Calculated properties

Crystal, Space group, Case, Theory, Copper interstitial migration energy along the most favorable pathway (HSE06) [eV]
Ta7Y3O22, "P321, no. 150", "ion: Cu, by: interstitial, directions: 1", "HSE06 (on a learned potential's structures, which DFT didn't relax again where its forces were small, with any size correction from that potential's own relaxations, and in HSE06's lattice)", 2.58